Simulation summary

compound	symmetry	method	volume of the unit cell (Z = 2) [Å³]	volume per atom [Å³]
InHSe	P-1	rev-vdW-DF2	151.8	25.30